Simulation summary

SCAN predicts that a two-dimensional crystal of SnS2 (+3% biaxial strain in its plane) has a VBM depth below vacuum of 7.32 eV.
r2SCAN + spin-orbit coupling gives CdCu2SiTeS3 (Cm, No. 8) (remark: The undoped crystal's own electrons and holes change the coefficient by 10 μV/K or more up to 10¹⁸ per cm³ at 900 K, and the second set's often at heavier doping and lower temperature too. Those values hang on the gap, and on giving electrons and holes the same relaxation time. r2SCAN usually makes a gap too narrow. HSE06 gives these bands a gap of 1.70 eV) an intrinsic electrical conductivity divided by the relaxation time at 600 K of 0.00035 ×10¹⁸ per Ω m s and an intrinsic electrical conductivity divided by the relaxation time at 900 K of 0.017 ×10¹⁸ per Ω m s.
HSE06 predicts that Nb3SbO8F4 (Pmm2) has a V/N of 15.0 Å³ per atom.
r2SCAN+rVV10 gives PuPdCl6 (C2/m, No. 12) a band center ε_3p − E_VBM of occupied Cl states of -2.73 eV.